Simulation summary

We ran PBEsol+DMFT on intermetallic RuNiCu (space group P4mm) and found that its Sommerfeld coefficient γ is 13.107 mJ/(mol K²).
We ran PBEsol+DMFT on intermetallic TiCo8 (space group I4/mmm) (-2.4% axial strain along [001] at fixed cross-section) and found that its Sommerfeld coefficient γ is 88.092 mJ/(mol K²).
We ran r2SCAN on NaMgH3 (space group Pnma) and found that its S_vib at 50 K is 4.0 J/(mol K), its S_vib at 100 K is 18.0 J/(mol K), its S_vib at 200 K is 46.5 J/(mol K), its S_vib at 298 K is 70.5 J/(mol K), its S_vib at 600 K is 129.5 J/(mol K) and its S_vib at 1000 K is 184.5 J/(mol K).
When AlB2-type ScB2 is calculated with PBEsol, the orientation-averaged linear thermal expansion coefficient αL(300 K) is 5.646 ×10⁻⁶ K⁻¹, the Grüneisen γ(300 K) is 1.240, the molar heat capacity at constant pressure and 300 K is 48.81 J/(mol K) and the entropy S at T = 298.15 K is 33.12 J/(mol K). As measured, it has a linear thermal expansion coefficient of 7.1 10⁻⁶/K (293 to 873 K, average over directions).
When TaB (space group Cmcm) is calculated with r2SCAN, the S_vib at 50 K is 1.6 J/(mol K), the S_vib at 100 K is 8.6 J/(mol K), the S_vib at 200 K is 23.8 J/(mol K), the S_vib at 298 K is 37.0 J/(mol K), the S_vib at 600 K is 66.4 J/(mol K) and the S_vib at 1000 K is 90.6 J/(mol K).
We ran PBEsol+DMFT at 600 K, paramagnetic on rock-salt TiN (space group Fm-3m) and found that its DMFT mass renormalization is 1.19, its linear specific-heat coefficient γ (DMFT, per f.u.) is 2.3 mJ/(mol K²), its instantaneous local moment from dynamical mean-field theory is 1.425 Bohr magnetons, its DMFT persistent local moment is 0.08 Bohr magnetons and its paramagnetic DMFT band gap is 0.0 eV. When it is measured, the Sommerfeld coefficient is 2.5 mJ/(mol K²) (low-temperature specific heat) and the band gap is 0 eV (rock-salt (B1), a metal, no gap).
When Y2Co4Si3P (space group P4mm) (+2% uniaxial strain along [110], other dimensions held) is calculated with PBEsol+DMFT, the Sommerfeld coefficient γ is 29.17 mJ/(mol K²).
We ran r2SCAN on Sc4FeAg3 (space group P4/mmm) and found that its energy above the ground-state hull is 50 meV atom⁻¹, its cohesive energy per atom is 3.86 eV atom⁻¹, its total density of states (TDOS) at EF is 0.86 per eV per atom, its unrenormalized Sommerfeld coefficient γ0 is 16.16 mJ/(mol K²) and its density ρ is 6.09 g cm⁻³.
When intermetallic Hf3Cu4Sn2 (space group P-62m) is calculated with r2SCAN, the energy above the ground-state hull is 62 meV atom⁻¹, the cohesive energy per atom is 4.79 eV atom⁻¹, the total density of states (TDOS) at EF is 0.35 per eV per atom, the unrenormalized Sommerfeld coefficient γ0 is 7.38 mJ/(mol K²), the density ρ is 10.99 g cm⁻³ and the formation energy with SOC is -0.214 eV atom⁻¹.
We ran r2SCAN on glassy Mo59Ni12Ta29 (remark: a learned potential made the glass; some cells are partly ordered) and found that its vibrational entropy at 300 K is 4.26 k_B per atom and its zero point energy EZP is 28.9 meV atom⁻¹.
We ran r2SCAN on CaBO2(OH) (space group P21/c) and found that its S_vib at 50 K is 4.2 J/(mol K), its S_vib at 100 K is 19.2 J/(mol K), its S_vib at 200 K is 54.6 J/(mol K), its S_vib at 298 K is 84.6 J/(mol K), its S_vib at 600 K is 154.8 J/(mol K) and its S_vib at 1000 K is 219.0 J/(mol K).
We ran PBEsol+DMFT on a (101) thin film of intermetallic CoIn2 (t ≈ 8 Å, outermost Co atoms replaced with Ni) and found that its Sommerfeld coefficient γ is 4.761 mJ/(mol K²).
We ran r²SCAN+rVV10 on Y2SbTe (space group R-3m) and found that its energy above the ground-state hull is 0.0 meV atom⁻¹, its cohesive energy per atom is 5.02 eV atom⁻¹, its total density of states (TDOS) at EF is 0.39 per eV per atom, its unrenormalized Sommerfeld coefficient γ0 is 3.68 mJ/(mol K²), its density ρ is 6.05 g cm⁻³ and its formation energy with SOC is -1.523 eV atom⁻¹.
We ran r²SCAN+rVV10 on C0.43B0.38Si0.19 glass (2.527 g/cc) (remark: a learned potential made the glass) and found that its vibrational entropy at 300 K is 0.972 k_B per atom and its zero point energy EZP is 120 meV atom⁻¹.
We ran r2SCAN on CaCu4Ga8 (space group I4/mmm) and found that its energy above the ground-state hull is 51 meV atom⁻¹, its cohesive energy per atom is 3.29 eV atom⁻¹, its total density of states (TDOS) at EF is 0.25 per eV per atom, its unrenormalized Sommerfeld coefficient γ0 is 7.8 mJ/(mol K²) and its density ρ is 7.09 g cm⁻³.
We ran r2SCAN on zirconium copper silicide (Zr2CuSi2) (space group C2/m) and found that its energy above the ground-state hull is 7 meV atom⁻¹, its cohesive energy per atom is 5.73 eV atom⁻¹, its total density of states (TDOS) at EF is 0.42 per eV per atom, its unrenormalized Sommerfeld coefficient γ0 is 5.00 mJ/(mol K²) and its density ρ is 6.14 g cm⁻³.